monoclinic BiSbSeTe2 (C2/m) by PBE+D3(BJ) -> unit cell volume (20 atoms) 614.4 Å³
tetragonal TaNbCo2SiGe (I-4) by r²SCAN -> cell volume 357.1 Å³, number of atoms in the cell 24, volume per atom 14.88 Å³
rhombohedral TiNb5Si3 (titanium niobium silicide) (R3) by GGA-PBEsol -> volume of the conventional unit cell (hexagonal axes, 27 atoms) 461.2 Å³
Cu2HgI4 (P-42m) by LDA -> volume of the conventional unit cell (7 atoms) 215.0 Å³
tetragonal intermetallic NbCu2Al (P4mm) by LDA -> unit cell volume 53.27 Å³, number of atoms in the cell 4, volume per atom 13.32 Å³
orthorhombic SnWO5 (tin tungsten oxide) (Pmn2_1) by PET-OMat-S (machine-learned potential) (remark: doubtful) -> unit cell volume (Z = 2) 203.9 Å³
monoclinic Gd2Cl5 (gadolinium chloride) (P2_1/m) by r2SCAN+rVV10 -> conventional cell volume (Z = 2) 345.7 Å³
triclinic Sr2AlIrS5 (strontium aluminum iridium sulfide) (P-1) by r²SCAN -> unit cell volume (36 atoms) 896.4 Å³, volume per atom 24.90 Å³
orthorhombic Tl3SeBr (Cmcm) by r2SCAN+rVV10 -> cell volume V (20 atoms) 671.0 Å³, volume per atom 33.55 Å³
Na2ZnSnS4 (I-4) by r2SCAN+rVV10 -> cell volume V (16 atoms) 382.6 Å³
orthorhombic TiVGe2 (titanium vanadium germanide) (Pmm2) by WC -> unit cell volume (Z = 1) 60.04 Å³, volume per atom 15.01 Å³
chalcopyrite AgInSe2 (I-42d) by AM05 -> conventional cell volume 441.7 Å³, number of formula units Z 4